{"formula": "DyMoO4", "sg": "I41/a", "xc": "DFT-r2SCAN", "remark": "4f moments left out; the magnetic order is undecided", "total magnetic moment [μB per formula unit]": 1.00}
{"formula": "Ti3Se4", "sg": "P63/m", "xc": "DFT-r2SCAN", "total magnetic moment [μB per formula unit]": 0.05}
{"formula": "CdNi2O4", "sg": "Fd-3m", "xc": "DFT-PBEsol", "remark": "another spin order may be lower", "total magnetic moment [μB/formula unit]": 1.97}
{"formula": "NaCrTiO4", "sg": "P21/m", "xc": "DFT (LDA)", "net magnetic moment [μB/formula unit]": 0.00}
{"formula": "La4Si4O13", "sg": "P-1", "xc": "DFT (LDA)", "total magnetic moment [μB/formula unit]": 0.00}
{"formula": "ScCu4Si2", "sg": "P42/mnm", "xc": "DFT-r2SCAN", "total spin moment [μB per formula unit]": 0.00}
{"formula": "MnCo2Bi3S6", "sg": "C2/m", "xc": "DFT-r2SCAN", "remark": "another spin order may be lower", "net moment [μB per formula unit]": 4.09}
{"formula": "LiY3Se4", "sg": "I4/mmm", "xc": "LAK", "total spin moment per formula unit [μB]": 0.00}
{"formula": "BiGeS4", "sg": "P21/c", "xc": "r2SCAN+rVV10", "magnetic moment [μB per formula unit]": 0.00}
{"formula": "Li5SiN3", "sg": "C2221", "xc": "DFT-PBE", "magnetic moment [μB/formula unit]": 0.00}
{"formula": "Li2AgSb", "sg": "F-43m", "xc": "DFT-r2SCAN", "total spin moment [μB per formula unit]": 0.00}
{"formula": "SrCaRu2O6", "sg": "Fm-3m", "xc": "DFT-PBE", "remark": "another spin order may be lower", "total magnetic moment [μB/formula unit]": 3.56}
{"formula": "LiAgIn2Te4", "sg": "Pc", "xc": "DFT-r2SCAN", "magnetic moment [μB/formula unit]": 0.00}
{"formula": "KEuGeS4", "sg": "P21", "xc": "HSE06+D3", "net moment per formula unit [μB]": 6.00}
{"formula": "Pt5Ni4", "sg": "C2/m", "xc": "BLYP", "magnetic moment per formula unit [μB]": 4.19}
{"formula": "AlGe2O5(OH)", "sg": "P-1", "xc": "DFT-r2SCAN", "net moment [μB per formula unit]": 0.00}
{"formula": "Ba2EuNbO6", "sg": "C2/m", "xc": "DFT-r2SCAN", "net moment [μB per formula unit]": 6.0}
{"formula": "Ba3SrLa8F32", "sg": "P1", "xc": "PBE0", "net moment [μB per formula unit]": 0.00}
{"formula": "Cs2SrPuO4", "sg": "P2/m", "xc": "DFT-r2SCAN", "total spin moment [μB/formula unit]": 0.00}
{"formula": "Cr2CoIr", "sg": "Pmm2", "xc": "DFT-r2SCAN", "magnetic moment per formula unit [μB]": 0.00}
{"formula": "Pb3WN4", "sg": "I-43m", "xc": "DFT-HSE06", "total magnetic moment [μB per formula unit]": 0.00}
{"formula": "Pb2MnO4", "sg": "P-421c", "xc": "revPBE+D3", "remark": "in its own antiferromagnetic order", "total spin moment per formula unit [μB]": 0.00}
{"formula": "Hf5Pb3", "sg": "P63/mcm", "xc": "DFT-r2SCAN", "net magnetic moment [μB/formula unit]": 0.00}
{"formula": "Sr2MnNbO6", "sg": "Fm-3m", "xc": "DFT (LDA)", "remark": "another spin order may be lower", "total magnetic moment [μB per formula unit]": 3.15}
{"formula": "VMn7C2", "sg": "P4/mmm", "xc": "DFT (LDA)", "remark": "doubtful", "total magnetic moment [μB/formula unit]": 0.07}
{"formula": "wurtsalt ZnZrN2", "xc": "HSE06+D3", "magnetic moment [μB per formula unit]": 0.00}
{"formula": "Pr2Pt", "sg": "Pnma", "xc": "DFT-r2SCAN", "remark": "4f moments left out", "total magnetic moment [μB/formula unit]": 0.00}
{"formula": "Al5As4P", "sg": "I-4m2", "xc": "r2SCAN+rVV10", "net moment [μB per formula unit]": 0.00}
{"formula": "BaFe4Sb12", "sg": "Im-3", "xc": "DFT-r2SCAN", "magnetic moment per formula unit [μB]": 0.00}
{"formula": "Mg2IrB2", "sg": "P4/mbm", "xc": "DFT-r2SCAN", "magnetic moment [μB/formula unit]": 0.00}
{"formula": "Cs3K4Pb8", "sg": "R-3m", "xc": "DFT-r2SCAN", "net magnetic moment per formula unit [μB]": 0.72}
{"formula": "Nb3S2", "sg": "Pnma", "xc": "r2SCAN+rVV10", "net magnetic moment [μB/formula unit]": 0.00}